Simulation summary

Compound & Space group & Case & Theory & Result \\
\hline
Ag$_3$Ta$_2$ & I4/mmm, no. 139 & constrained to the Ta$_2$Cu$_3$ lattice & DFT-HSE06 & electronic density of states near the Fermi level (within about 0.2 eV) 0.495 states/eV per atom \\
cubic nickel oxide & - & - & r2SCAN+U, with HSE06's ε∞ & highest zone-centre phonon wavenumber with the longitudinal-optical (LO) correction 593 cm⁻¹; maximum refractive index n over all polarization directions 2.26 \\